First-principles data

LaLuS3 (space group Cmcm); r2SCAN; theoretical density 5.76 g/cm³; ΔE vs. competing phases -10 meV/atom; cohesive energy 5.87 eV/atom
CuFeS2 (copper iron sulfide) (space group P4_12_12); r2SCAN; theoretical density 4.08 g/cm³; ΔE vs. competing phases 27 meV/atom; cohesive energy 4.13 eV/atom; vs experimental value: CuFeS2 (tetragonal, I-42d): density = 4.2 g/cm³ (298 K)